Simulation summary

- Mn2 Ti1 V1 (Fm3̄m, cubic): r²SCAN σ_abs/V for a small spherical nanoparticle in water at λ = 400–700 nm 12 μm²/μm³, σ_abs/V for a small spherical nanoparticle in water at λ = 700–1350 nm 4.6 μm²/μm³
- Bi1 Pd2 Sb1 (P6̄m2, hexagonal): r²SCAN σ_abs/V for a small spherical nanoparticle in water at λ = 400–700 nm 21 μm²/μm³, σ_abs/V for a small spherical nanoparticle in water at λ = 700–1350 nm 2.9 μm²/μm³
- Sr2Au4In5 (Immm): r²SCAN σ_abs/V for a small spherical nanoparticle in water at λ = 400–700 nm 17 μm²/μm³, σ_abs/V for a small spherical nanoparticle in water at λ = 700–1350 nm 3.4 μm²/μm³
- Pt5 Ru1 Sc6 (Cmmm, orthorhombic): r²SCAN σ_abs/V for a small spherical nanoparticle in water at λ = 400–700 nm 27 μm²/μm³, σ_abs/V for a small spherical nanoparticle in water at λ = 700–1350 nm 6.1 μm²/μm³
- Ge2 Pd1 Sr8 (C2/m, monoclinic): r²SCAN σ_abs/V for a small spherical nanoparticle in water at λ = 400–700 nm 24 μm²/μm³, σ_abs/V for a small spherical nanoparticle in water at λ = 700–1350 nm 7.8 μm²/μm³
- MgNiSn (P4/nmm): r²SCAN σ_abs/V for a small spherical nanoparticle in water at λ = 400–700 nm 19 μm²/μm³, σ_abs/V for a small spherical nanoparticle in water at λ = 700–1350 nm 8.6 μm²/μm³
- Al1 Au1 Sc2 (P4/mmm, tetragonal): r²SCAN σ_abs/V for a small spherical nanoparticle in water at λ = 400–700 nm 19 μm²/μm³, σ_abs/V for a small spherical nanoparticle in water at λ = 700–1350 nm 7.5 μm²/μm³
- Ga1 Pd4 Si3 Sr2 (P4̄m2, tetragonal): r²SCAN σ_abs/V for a small spherical nanoparticle in water at λ = 400–700 nm 38 μm²/μm³, σ_abs/V for a small spherical nanoparticle in water at λ = 700–1350 nm 4.6 μm²/μm³
- La1 Mg1 Si1 (P4/nmm, tetragonal): r²SCAN σ_abs/V for a small spherical nanoparticle in water at λ = 400–700 nm 10 μm²/μm³, σ_abs/V for a small spherical nanoparticle in water at λ = 700–1350 nm 3.3 μm²/μm³
- Pd3 S8 (R3̄, rhombohedral): r²SCAN σ_abs/V for a small spherical nanoparticle in water at λ = 400–700 nm 28 μm²/μm³, σ_abs/V for a small spherical nanoparticle in water at λ = 700–1350 nm 8.9 μm²/μm³
- BaRhZnGa (R3m): r²SCAN σ_abs/V for a small spherical nanoparticle in water at λ = 400–700 nm 29 μm²/μm³, σ_abs/V for a small spherical nanoparticle in water at λ = 700–1350 nm 5.8 μm²/μm³
- NbWMo2B4 (Amm2): r²SCAN σ_abs/V for a small spherical nanoparticle in water at λ = 400–700 nm 15 μm²/μm³, σ_abs/V for a small spherical nanoparticle in water at λ = 700–1350 nm 4.4 μm²/μm³
- Rh2 Sb1 Te3 (Pm, monoclinic): r²SCAN σ_abs/V for a small spherical nanoparticle in water at λ = 400–700 nm 8.8 μm²/μm³, σ_abs/V for a small spherical nanoparticle in water at λ = 700–1350 nm 3.6 μm²/μm³
- Au1 Mg1 Pd2 (Fm3̄m, cubic): r²SCAN σ_abs/V for a small spherical nanoparticle in water at λ = 400–700 nm 23 μm²/μm³, σ_abs/V for a small spherical nanoparticle in water at λ = 700–1350 nm 4.8 μm²/μm³
- Au1 Pd2 Y3 (Cmmm, orthorhombic): r²SCAN σ_abs/V for a small spherical nanoparticle in water at λ = 400–700 nm 34 μm²/μm³, σ_abs/V for a small spherical nanoparticle in water at λ = 700–1350 nm 8.6 μm²/μm³
- B1 Ir6 Ti2 (P4/mmm, tetragonal): r²SCAN σ_abs/V for a small spherical nanoparticle in water at λ = 400–700 nm 5.5 μm²/μm³, σ_abs/V for a small spherical nanoparticle in water at λ = 700–1350 nm 2.8 μm²/μm³
- Cd1 Sc1 Sn1 (Cmmm, orthorhombic): r²SCAN σ_abs/V for a small spherical nanoparticle in water at λ = 400–700 nm 13 μm²/μm³, σ_abs/V for a small spherical nanoparticle in water at λ = 700–1350 nm 4.4 μm²/μm³
- Ba2 Bi1 In3 Pt4 (P4̄m2, tetragonal): r²SCAN σ_abs/V for a small spherical nanoparticle in water at λ = 400–700 nm 28 μm²/μm³, σ_abs/V for a small spherical nanoparticle in water at λ = 700–1350 nm 4.1 μm²/μm³
- Al3 Ba3 In8 (C2/m, monoclinic): r²SCAN σ_abs/V for a small spherical nanoparticle in water at λ = 400–700 nm 13 μm²/μm³, σ_abs/V for a small spherical nanoparticle in water at λ = 700–1350 nm 4.4 μm²/μm³
- Ba2 Se6 Y3 (C2/m, monoclinic): r²SCAN+rVV10 σ_abs/V for a small spherical nanoparticle in water at λ = 400–700 nm 1.2 μm²/μm³, σ_abs/V for a small spherical nanoparticle in water at λ = 700–1350 nm 5.5 μm²/μm³
- Ba1 Pd1 Rh1 Sn2 (I4̄m2, tetragonal): r²SCAN σ_abs/V for a small spherical nanoparticle in water at λ = 400–700 nm 25 μm²/μm³, σ_abs/V for a small spherical nanoparticle in water at λ = 700–1350 nm 10 μm²/μm³
- Ba2 P1 Pt6 Si1 (R3̄m, rhombohedral): r²SCAN σ_abs/V for a small spherical nanoparticle in water at λ = 400–700 nm 16 μm²/μm³, σ_abs/V for a small spherical nanoparticle in water at λ = 700–1350 nm 6.8 μm²/μm³
- B1 Rh1 Ru2 Y1 (P4/mmm, tetragonal): r²SCAN σ_abs/V for a small spherical nanoparticle in water at λ = 400–700 nm 11 μm²/μm³, σ_abs/V for a small spherical nanoparticle in water at λ = 700–1350 nm 6.5 μm²/μm³
- Ir1 Mo5 Ta6 (Immm, orthorhombic): r²SCAN σ_abs/V for a small spherical nanoparticle in water at λ = 400–700 nm 11 μm²/μm³, σ_abs/V for a small spherical nanoparticle in water at λ = 700–1350 nm 4.6 μm²/μm³
- Co4 Ge7 Ti4 (I4/mmm, tetragonal): r²SCAN σ_abs/V for a small spherical nanoparticle in water at λ = 400–700 nm 14 μm²/μm³, σ_abs/V for a small spherical nanoparticle in water at λ = 700–1350 nm 5.9 μm²/μm³
- Al5 Au1 Pt1 Sr1 (Imm2, orthorhombic): r²SCAN σ_abs/V for a small spherical nanoparticle in water at λ = 400–700 nm 13 μm²/μm³, σ_abs/V for a small spherical nanoparticle in water at λ = 700–1350 nm 5.7 μm²/μm³
- Ba2Sr2Pt (P4/mmm): r²SCAN σ_abs/V for a small spherical nanoparticle in water at λ = 400–700 nm 42 μm²/μm³, σ_abs/V for a small spherical nanoparticle in water at λ = 700–1350 nm 8.0 μm²/μm³
- Ni2 Sb2 Sm1 (P4/nmm, tetragonal): r²SCAN σ_abs/V for a small spherical nanoparticle in water at λ = 400–700 nm 17 μm²/μm³, σ_abs/V for a small spherical nanoparticle in water at λ = 700–1350 nm 6.6 μm²/μm³
- Co2 Hf1 Zr1 (P4/mmm, tetragonal): r²SCAN σ_abs/V for a small spherical nanoparticle in water at λ = 400–700 nm 10 μm²/μm³, σ_abs/V for a small spherical nanoparticle in water at λ = 700–1350 nm 7.7 μm²/μm³
- Cu7Cd4As (Pnnm): r²SCAN σ_abs/V for a small spherical nanoparticle in water at λ = 400–700 nm 15 μm²/μm³, σ_abs/V for a small spherical nanoparticle in water at λ = 700–1350 nm 3.5 μm²/μm³
- N1 Sb1 Zn1 (Cm, monoclinic): r²SCAN+rVV10 σ_abs/V for a small spherical nanoparticle in water at λ = 400–700 nm 13 μm²/μm³, σ_abs/V for a small spherical nanoparticle in water at λ = 700–1350 nm 7.1 μm²/μm³
- As2 Hf1 V2 Zr1 (I4mm, tetragonal): r²SCAN σ_abs/V for a small spherical nanoparticle in water at λ = 400–700 nm 14 μm²/μm³, σ_abs/V for a small spherical nanoparticle in water at λ = 700–1350 nm 4.6 μm²/μm³